{"formula": "Na2TlInCl6", "sg": "R3", "xc": "r2SCAN+rVV10", "ΔE(VB1–VB2) [eV]": 0.78}
{"formula": "CuSc2NpO8", "sg": "C2/m", "xc": "DFT (r2SCAN)", "ΔE(VB1–VB2) [eV]": 0.35}
{"formula": "perovskite SrCeO3", "xc": "DFT (r2SCAN)", "ΔE(VB1–VB2) [eV]": 0.00}
{"formula": "Ba3Al2(PO4)4", "sg": "P-1", "xc": "DFT (r2SCAN)", "ΔE(VB1–VB2) [eV]": 0.00}
{"formula": "Ba2InAlTe5", "sg": "Cmc21", "xc": "r2SCAN+rVV10", "ΔE(VB1–VB2) [eV]": 0.00}
{"formula": "Sr2PdTiO6", "sg": "Fm-3m", "xc": "DFT (r2SCAN)", "ΔE(VB1–VB2) [eV]": 0.00}
{"formula": "KFe(CO)3(CN)3", "sg": "R-3", "xc": "r2SCAN+rVV10", "ΔE(VB1–VB2) [eV]": 0.01}
{"formula": "Li2Sr3Zn2P4", "sg": "P-3m1", "xc": "DFT (r2SCAN)", "ΔE(VB1–VB2) [eV]": 0.00}
{"formula": "C13H18N8", "sg": "P-1", "xc": "r2SCAN+rVV10", "ΔE(VB1–VB2) [eV]": 0.01}
{"formula": "TlMgBr2Cl", "sg": "P4/mmm", "xc": "r2SCAN+rVV10", "ΔE(VB1–VB2) [eV]": 0.10}
{"formula": "Ba2InSbO6", "sg": "Fm-3m", "xc": "DFT (r2SCAN)", "ΔE(VB1–VB2) [eV]": 0.00}
{"formula": "FrBe4As3", "sg": "P4/mmm", "xc": "DFT (r2SCAN)", "ΔE(VB1–VB2) [eV]": 0.00}
{"formula": "Rb2Nb3Cl9", "sg": "C2/m", "xc": "r2SCAN+rVV10", "ΔE(VB1–VB2) [eV]": 0.82}
{"formula": "BaCuScSeS2", "sg": "Cmcm", "xc": "DFT (r2SCAN)", "ΔE(VB1–VB2) [eV]": 0.06}
{"formula": "Mg3HfZr2N6", "sg": "C2/m", "xc": "DFT (r2SCAN)", "ΔE(VB1–VB2) [eV]": 0.00}
{"formula": "C8H15ClN2O", "sg": "P-1", "xc": "r2SCAN+rVV10", "ΔE(VB1–VB2) [eV]": 0.03}
{"formula": "Zn3AsP", "sg": "P21/m", "xc": "DFT (r2SCAN)", "ΔE(VB1–VB2) [eV]": 0.30}
{"formula": "C11H5AuCl2F5N", "sg": "P-1", "xc": "r2SCAN+rVV10", "ΔE(VB1–VB2) [eV]": 0.06}
{"formula": "RbAg2AsS4", "sg": "I-42m", "xc": "r2SCAN+rVV10", "ΔE(VB1–VB2) [eV]": 0.98}
{"formula": "Ag2HfF6", "sg": "P21/c", "xc": "DFT (r2SCAN)", "ΔE(VB1–VB2) [eV]": 0.00}
{"formula": "NH4In(C2O4)2·2H2O", "sg": "P6222", "xc": "r2SCAN+rVV10", "ΔE(VB1–VB2) [eV]": 0.00}
{"formula": "Ba3Bi2O6", "sg": "I4/mmm", "xc": "DFT (r2SCAN)", "ΔE(VB1–VB2) [eV]": 1.40}
{"formula": "Rb2BaP2O7", "sg": "R32", "xc": "DFT (r2SCAN)", "ΔE(VB1–VB2) [eV]": 0.04}
{"formula": "Ba2PtSnO6", "sg": "R-3m", "xc": "DFT (r2SCAN)", "ΔE(VB1–VB2) [eV]": 0.00}